* rhombohedral tantalum zinc carbide (Ta2Zn2C) (R-3m, rhombohedral): PBEsol bulk elastic modulus 146 GPa
* BiScTe3 (Pnma): r2SCAN+rVV10 bulk elastic modulus 31 GPa
* rhombohedral YAlB2O6 (R-3, rhombohedral): MACE-MPA-0+D3(BJ) (machine-learned potential) bulk elastic modulus 174 GPa
* triclinic C6H8O2N2S (P-1, triclinic): r2SCAN+rVV10 bulk elastic modulus 14 GPa
* tetragonal silver cadmium indium selenide (AgCd2InSe4) (I-42m, tetragonal): r2SCAN+rVV10 bulk elastic modulus 54 GPa
* rhombohedral rubidium potassium mercury antimonide (Rb3K2HgSb2) (R-3m, rhombohedral): PET-OMAD-S (machine-learned potential) bulk elastic modulus 13 GPa
* monoclinic Ba3Sr3SnPb2Ge3 (C2, monoclinic): SevenNet-0 (machine-learned potential) bulk elastic modulus 30 GPa
* Cu2TlGaSe4 (I-4): PET-OMAD-S (machine-learned potential) bulk elastic modulus 60 GPa
* Ba2SiAs2 (P21/c): r2SCAN+rVV10 bulk elastic modulus 40 GPa
* triclinic Ag7(SeO3)4 (P1, triclinic): r²SCAN bulk elastic modulus 46 GPa
* orthorhombic yttrium indium germanide (Y2InGe) (Amm2, orthorhombic): PBEsol bulk elastic modulus 75 GPa
* orthorhombic Y-Cu-Zn compound Y3Cu4Zn2 (Amm2, orthorhombic): r²SCAN bulk elastic modulus 86 GPa
* monoclinic K4BaSnSe2Te2 (Pm, monoclinic): PBEsol bulk elastic modulus 11 GPa
* cubic iron nickel silicide (Fe3NiSi) (P213, cubic): r²SCAN bulk elastic modulus 186 GPa
* triclinic ZnCo2SbO6 (P1, triclinic): r2SCAN+U bulk elastic modulus 169 GPa
* tetragonal Mg-Pt-Au compound Mg3Pt2Au (P4/mmm, tetragonal): r²SCAN bulk elastic modulus 118 GPa